First-principles data

1. Pt₂SeBr₂ (I4₁/amd): r2SCAN+rVV10 magnetic moment 0.00 μB/formula unit
2. Sc₈RuSi₇O₂₈ (Cm): r2SCAN0 magnetic moment 0.00 μB/formula unit
3. TiPdAl (P6₃/mmc): DFT (r2SCAN) net magnetic moment 0.00 μB per formula unit
4. Rb2CaNpO4 (P2/m): r2SCAN+U net moment per formula unit 3.00 μB
5. Rb₃BiO (Cm): r2SCAN+rVV10 magnetic moment 0.00 μB/formula unit
6. Bi4Po3 (R-3m): vdW-DF-cx net magnetic moment per f.u. 0.00 μB
7. CoPd₂ (I4/mmm): rSCAN total magnetic moment 2.71 μB/formula unit
8. Ta₆CoC₃S₆ (C2/m): DFT (LDA) (remark: other calculations of this phase find no net moment) magnetic moment 0.83 μB per formula unit
9. MgMn₆Sn₆ (P6/mmm): DFT (LDA) (remark: other calculations of this phase find no net moment) net magnetic moment per f.u. 14.70 μB
10. MnCr₆Al₆ (Immm): DFT-PBEsol (remark: doubtful; another spin order may be lower) magnetic moment 3.76 μB/formula unit
11. Mn5Ga2C3 (R-3m): DFT-PBEsol (remark: another spin order may be lower) total spin moment per formula unit 8.40 μB
12. PdSn₄O₁₀ (Pmn2₁): DFT (r2SCAN) magnetic moment 0.00 μB per formula unit